DFT results

| Compound | Space group | Case | Theory | Remark | Result |
|---|---|---|---|---|---|
| Pnma NiGe(101) on Fd-3m Bi2Sn2O7(110) | - | - | r2SCAN+rVV10 | - | minimum interfacial distance 1.80 Å; potential step due to the interface dipole 0.01 eV |
| Cu2La3SrO8 | Amm2 | - | r²SCAN | - | Drude plasma energy ħΩ_p 0.78 eV; rms band velocity at the Fermi level 2.49 ×10⁵ m/s; product of resistivity and mean free path 275 ×10⁻¹⁶ Ω m²; plasma frequency along the direction where it is lowest 0.27 eV; largest intraband plasma frequency 0.99 eV; ρ × λ (best axis) 190 ×10⁻¹⁶ Ω m² |
| BiSrBaI | R3m | - | optB88-vdW | - | average volume per atom 44.8 Å3/atom |
| LaCaC | C2/m | - | r²SCAN | - | formation energy from the elements -0.18 eV per atom |
| defect chalcopyrite cadmium indium telluride | I-4 | - | PBE+D3 | - | formation energy from the elements -0.31 eV per atom |
| silicon-I | - | Sn–N complex (SnSi–NSi) | HSE06 | - | total magnetic moment in charge state +1 0 μB; total magnetic moment in charge state 0 1 μB; total magnetic moment in charge state -1 0 μB |
| a-Si36.3Zr4.5O14.2N45 | - | - | r2SCAN+rVV10 | a learned potential made the glass; this method failed its lab check; its conductivities tend to be low | κAF(300 K) 1.15 W/(m K); thermal diffusivity coefficient at 300 K 0.555 mm²/s |
| C3H5N5O | P21/c | - | r2SCAN+rVV10 | - | formation energy relative to the convex hull 77 meV atom⁻¹; crystal binding energy relative to isolated atoms 4.70 eV per atom; density 1.68 g/cm3 |
| ZrPtBa2O6 | Fm-3m | at 600 kelvin | r²SCAN | - | lattice thermal conductivity κL 4.2 W/(m K); kL (no isotope scattering) 4.3 W/(m K); κph with boundary scattering for 100 nm grains 3.3 W/(m K); lattice thermal diffusivity (D_lat) 1.5 mm²/s; constant-volume heat capacity 2.81 MJ/(m³ K); heat-capacity-weighted anharmonic phonon linewidth as a percentage of frequency 3.5 |
| ZnAuZr2 | I4/mmm | neutral interstitial Zr (Zr_i), pure-element reservoirs, 32-atom supercell | r2SCAN+SOC | doubtful: it includes the strain energy of another functional's geometry | formation energy E_f 2.35 eV |
| cubic antiperovskite Ca3GeO | Pm-3m | p-type conduction | HSE06 + spin-orbit coupling | - | (PF/τ)_max (300 K, abs(S) ≥ 100 μV/K) 4.0 ×10¹⁰ W/(m K² s); (PF/τ)_max (600 K, abs(S) ≥ 100 μV/K) 18 ×10¹⁰ W/(m K² s) |
| RbTlBeBr4 | P21/m | - | r2SCAN+rVV10 shifted to the HSE06 gap | - | n(0) 1.87; high-frequency relative permittivity 3.50; n(589 nm) 1.92; zero-frequency electronic birefringence Δn(0) 0.021; birefringence at 589 nm 0.024; Abbe number Vd 28 |